compound & space group & theory & result \\
\hline
CaFe2Al & Pmma & r2SCAN meta-GGA & 3d-projected electron count per Fe site in the occupied bands 6.8; barycentre of the filled part of the Fe 3d band referenced to the Fermi energy -2.41 eV; 3p-projected electron count per Al site in the occupied bands 2.8; barycentre of the filled part of the Al 3p band referenced to the Fermi energy -2.12 eV \\
GaPdLu & Pnma, #62 & r2SCAN meta-GGA & 5d-projected electron count per Lu site in the occupied bands 2.0; barycentre of the filled part of the Lu 5d band referenced to the Fermi energy -2.77 eV; 4f-projected electron count per Lu site in the occupied bands 14; barycentre of the filled part of the Lu 4f band referenced to the Fermi energy -5.13 eV; 4d-projected electron count per Pd site in the occupied bands 9.2; barycentre of the filled part of the Pd 4d band referenced to the Fermi energy -3.68 eV \\
OsSe2Cl12 & Fdd2, #43 & r2SCAN+rVV10 & 5d-projected electron count per Os site in the occupied bands 6.0; band center ε_5d − E_VBM of occupied Os states -3.53 eV; 4p-projected electron count per Se site in the occupied bands 3.0; 3p-projected electron count per Cl site in the occupied bands 5.2; band center ε_3p − E_VBM of occupied Cl states -3.39 eV \\
BiPtBa2N & P4/mmm, #123 & r2SCAN+rVV10 & 6p-projected electron count per Bi site in the occupied bands 4.4; barycentre of the filled part of the Bi 6p band referenced to the Fermi energy -1.54 eV; 2p-projected electron count per N site in the occupied bands 4.3; barycentre of the filled part of the N 2p band referenced to the Fermi energy -4.49 eV \\
HgCuKCl5 & C2/c, #15 & r2SCAN+U+rVV10 & 3p-projected electron count per K site in the occupied bands 6.0; band center ε_3p − E_VBM of occupied K states -11.63 eV; 3d-projected electron count per Cu site in the occupied bands 9.3; band center ε_3d − E_VBM of occupied Cu states -3.48 eV; 5d-projected electron count per Hg site in the occupied bands 10; band center ε_5d − E_VBM of occupied Hg states -5.44 eV \\
Ag4Sc4La5 & I4/m, #87 & r2SCAN meta-GGA & 4d-projected electron count per Ag site in the occupied bands 9.7; barycentre of the filled part of the Ag 4d band referenced to the Fermi energy -5.24 eV \\
Al3NiHf3Ge2 & P-62m, #189 & r2SCAN meta-GGA & 4s-projected electron count per Ge site in the occupied bands 1.2; barycentre of the filled part of the Ge 4s band referenced to the Fermi energy -9.82 eV; 4p-projected electron count per Ge site in the occupied bands 3.0; barycentre of the filled part of the Ge 4p band referenced to the Fermi energy -3.87 eV \\
U2ScRb3Se6 & C2/m, #12 & r2SCAN+rVV10 & 4p-projected electron count per Rb site in the occupied bands 6.0; band center ε_4p − E_VBM of occupied Rb states -12.41 eV; 3d-projected electron count per Sc site in the occupied bands 1.6; 6d-projected electron count per U site in the occupied bands 2.0; 5f-projected electron count per U site in the occupied bands 3.1; band center ε_5f − E_VBM of occupied U states -0.40 eV \\
α-SnF2 & C2/c, #15 & r2SCAN meta-GGA & 5s-projected electron count per Sn site in the occupied bands 1.7; band center ε_5s − E_VBM of occupied Sn states -3.49 eV; 5p-projected electron count per Sn site in the occupied bands 0.9; band center ε_5p − E_VBM of occupied Sn states -3.66 eV; 2p-projected electron count per F site in the occupied bands 5.6; band center ε_2p − E_VBM of occupied F states -4.38 eV \\
MgSb2F12 & P-1, #2 & r2SCAN+rVV10 & 5s-projected electron count per Sb site in the occupied bands 0.6; band center ε_5s − E_VBM of occupied Sb states -6.98 eV; 5p-projected electron count per Sb site in the occupied bands 0.8; band center ε_5p − E_VBM of occupied Sb states -3.64 eV; 2p-projected electron count per F site in the occupied bands 5.6; band center ε_2p − E_VBM of occupied F states -1.65 eV \\
Am6NpO12 & R-3, #148 & r2SCAN+U & 5f-projected electron count per Am site in the occupied bands 6.2; barycentre of the filled part of the Am 5f band referenced to the Fermi energy -1.02 eV; 2p-projected electron count per O site in the occupied bands 4.7; barycentre of the filled part of the O 2p band referenced to the Fermi energy -4.07 eV \\
CeRbSe2 & R-3m, #166 & r2SCAN+rVV10 & 4p-projected electron count per Rb site in the occupied bands 6.0; band center ε_4p − E_VBM of occupied Rb states -11.63 eV; 5d-projected electron count per Ce site in the occupied bands 1.7; 4f-projected electron count per Ce site in the occupied bands 1.2; band center ε_4f − E_VBM of occupied Ce states -0.24 eV; 4p-projected electron count per Se site in the occupied bands 4.8 \\